{"compound": "Cd1 Hg2 S1 Se2", "space_group": "Cmc21, no. 36", "method": "r²SCAN + spin-orbit coupling", "remark": "The undoped crystal's own electrons and holes change the coefficient by 10 μV/K or more up to 10¹⁹ per cm³ at 300 K, up to 10¹⁹ at 600 K and up to 10²⁰ at 900 K, and the second set's often at heavier doping and lower temperature too. Those values, of which some even have their sign reversed, hang on the gap, and on giving electrons and holes the same relaxation time. r2SCAN usually makes a gap too narrow. HSE06 gives these bands a gap of 0.54 eV", "a-axis electrical conductivity per relaxation time σ/τ of the undoped material at 300 K [×10¹⁸ per Ω m s]": 0.20, "a-axis electrical conductivity per relaxation time σ/τ of the undoped material at 600 K [×10¹⁸ per Ω m s]": 0.89, "a-axis electrical conductivity per relaxation time σ/τ of the undoped material at 900 K [×10¹⁸ per Ω m s]": 1.9, "intrinsic σ/τ along b at 300 K [×10¹⁸ per Ω m s]": 0.19, "intrinsic σ/τ along b at 600 K [×10¹⁸ per Ω m s]": 0.84, "intrinsic σ/τ along b at 900 K [×10¹⁸ per Ω m s]": 1.8}
{"compound": "HgS", "space_group": "P63/m", "method": "r²SCAN + spin-orbit coupling", "remark": "The undoped crystal's own electrons and holes change the coefficient by 10 μV/K or more up to 10¹⁸ per cm³ at 300 K, up to 10¹⁹ at 600 K and up to 10²⁰ at 900 K, and the second set's often at heavier doping and lower temperature too. Those values, of which some even have their sign reversed, hang on the gap, and on giving electrons and holes the same relaxation time. r2SCAN usually makes a gap too narrow. HSE06 gives these bands a gap of 0.67 eV", "a-axis electrical conductivity per relaxation time σ/τ of the undoped material at 300 K [×10¹⁸ per Ω m s]": 0.065, "a-axis electrical conductivity per relaxation time σ/τ of the undoped material at 600 K [×10¹⁸ per Ω m s]": 0.44, "a-axis electrical conductivity per relaxation time σ/τ of the undoped material at 900 K [×10¹⁸ per Ω m s]": 1.1, "undoped conductivity σ along lattice vector c divided by scattering time τ at 300 K [×10¹⁸ per Ω m s]": 0.50, "undoped conductivity σ along lattice vector c divided by scattering time τ at 600 K [×10¹⁸ per Ω m s]": 2.4, "undoped conductivity σ along lattice vector c divided by scattering time τ at 900 K [×10¹⁸ per Ω m s]": 4.7}